Calculated properties

MACE-MPA-0 (machine-learned potential) gives orthorhombic Sc4OSe3 (Cmmm, no. 65) a formation energy per atom of -1.84 eV per atom.
DFT (r2SCAN) gives rhombohedral Zn3Sc4Ge (R-3m, no. 166) a formation energy per atom of -0.51 eV per atom.
DFT (r2SCAN) predicts that tetragonal BiYTe (P4/nmm, no. 129) has a formation energy per atom of -1.18 eV per atom.
mBEEF gives rhombohedral Al3InAsSb3 (R3m, no. 160) a formation energy per atom of -0.31 eV per atom.